DFT results

[HSE06] Na6MnTe4 (P63mc): high-frequency dielectric constant ε_∞ = 4.50, refraction index = 2.12, optical birefringence = 0.043, sub-bandgap reflectance = 0.129, electronic contribution to the polarizability = 42.4 Å³ per formula unit
[r2SCAN] BiCu7O12 (Im-3): magnetization M = 0.00 μB per atom
[HSE06] Fr2KScCl6 (Fm-3m): volume per atom = 33.8 Å3/atom
[r2SCAN] Y2FeCuC (P4/mmm): CIELAB lightness = 74, CIE a* = -2, b* coordinate in CIELAB colour space = 2, CIELAB chroma C* = 3
[r2SCAN+rVV10] 1L-WSe2 in contact with Al(110): unrelaxed work of separation W_sep = 0.443 J/m2, vertical distance between the monolayer and the surface = 2.869 Å, contact work function = 4.058 eV
[r2SCAN+rVV10] Bi2SbTe (R-3m): ⟨q_Bader⟩(Bi) = 0.40 e, ⟨q_Bader⟩(Sb) = -0.33 e, ⟨q_Bader⟩(Te) = -0.47 e
[r2SCAN with spin–orbit coupling] Ba2MgB6O12 (R-3), electrons: peak relaxation-time-normalized power factor at 300 K with S at least 100 μV K⁻¹ in absolute value = 3.1 ×10¹⁰ W/(m K² s), peak relaxation-time-normalized power factor at 600 K with S at least 100 μV K⁻¹ in absolute value = 9.1 ×10¹⁰ W/(m K² s)
[BEEF-vdW] RbLiZnF6 (P312) (remark: doubtful: the average over energy may be far from the value at the Fermi level itself, and can even change the other way): density of states within about 0.2 eV of the Fermi energy = 1.712 states/eV per atom
[r2SCAN with spin–orbit coupling] Hg2BeTe3 (Cmc21) (remark: The undoped crystal's own electrons and holes change the coefficient by 10 μV/K or more up to 10¹⁸ per cm³ at 900 K, and the second set's often at heavier doping and lower temperature too. Those values hang on the gap, and on giving electrons and holes the same relaxation time. r2SCAN usually makes a gap too narrow. HSE06 gives these bands a gap of 0.93 eV): c-axis Seebeck coefficient α_c (undoped, T = 300 K) = -908 uV/K, c-axis Seebeck coefficient α_c (undoped, T = 600 K) = -415 uV/K, c-axis Seebeck coefficient α_c (undoped, T = 900 K) = -232 uV/K
[r2SCAN+rVV10] BaLu2Te4 (Pnma), at a temperature of 300 K: frequency at which the normalised accumulated lattice thermal conductivity reaches 50% = 32 cm^-1, frequency at which the normalised accumulated lattice thermal conductivity reaches 90% = 79 cm^-1
[PBEsol] CdZn6O7 (Imm2), Cu_Zn defect (site 3 of 3), substitution level 1/12: total spin moment per cell = 1.031 μB, largest atomic spin magnetic moment = 0.566 μB
[TASK] VCdBr4 (C2/m): largest atomic spin magnetic moment = 2.783 μB
[r2SCAN] Ca2GdBiO6 (R3): electron mass m* in the basal (ab) plane = 0.70 m₀, m_e*[001] = 0.68 m₀
[r2SCAN+U and HSE06] NiTeO3 (nickel tellurite) (Pnma): high-frequency dielectric constant ε_∞ = 5.04, ionic dielectric constant ε_ion = 10.5, refraction index = 2.24, optical birefringence = 0.156, sub-bandgap reflectance = 0.147, electronic contribution to the polarizability = 8.04 Å³ per formula unit
[r2SCAN] Sr2HgP2 (Cmc21), neutral Va_Sr defect (9-fold site), supercell size: 30 atoms (remark: doubtful: the result may have an error that comes from the set-up or the analysis): mean outward relaxation of the nearest neighbours around the defect = -0.114 Å
[r2SCAN+U] Ba3Fe3NbSi2O14 (P321): electron mass m* in the basal (ab) plane = 31 m₀, m_e*[001] = 5.7 m₀
[r2SCAN] TaNiP (P-6m2), fixed HfNiP cell: calculated electronic band gap = 0.00 eV
[r2SCAN with spin–orbit coupling] C14H26CdN2O12 (P-1), electrons (remark: The electrons are so heavy that they may hop rather than move in bands, which the calculation assumes): peak τ-scaled power factor σS²/τ at 300 K = 6.0 ×10¹⁰ W/(m K² s), peak τ-scaled power factor σS²/τ at 600 K = 6.2 ×10¹⁰ W/(m K² s), peak τ-scaled power factor σS²/τ at 900 K = 5.2 ×10¹⁰ W/(m K² s)
[r2SCAN] Ta4Nb5 (P-3m1): density of states at the Fermi level with spin-orbit coupling = 1.27 per eV per atom, spin-orbit-corrected cohesive energy E_coh = 6.87 eV/atom
[PBEsol] Nb7Pt (I4/mmm), fixed V7Pt cell: density of states within about 0.2 eV of the Fermi energy = 0.647 states/eV per atom
[r2SCAN] Mg3Ni2Sn (Fd-3m): ħω_p (intraband, unscreened) = 4.12 eV, lowest plasmon energy = 14.52 eV, plasmonic FOM (−Re ε/Im ε) at 633 nm = 0.52, opaque-surface solar absorptance α_sol = 35 %, daylight transmission at 10 nm thickness = 22 %, average interband contribution to Im(ε) in the 800–2500 nm range = 38
[r2SCAN] BaCa3Pd8 (P3m1): formation energy = -0.65 eV/atom
[r2SCAN] MoCr4 (I4/m): Cr–Cr nearest-neighbor distance = 2.59 Å, nearest-neighbour bond length d(Mo–Cr) = 2.59 Å
[r2SCAN] Cu3GeF8 (C222): nearest-neighbour bond length d(Ge–F) = 1.79 Å, nearest-neighbour bond length d(Cu–F) = 1.94 Å